DFT (r2SCAN) run on Y5Si4 (P21/c) finished: compression modulus = 76 GPa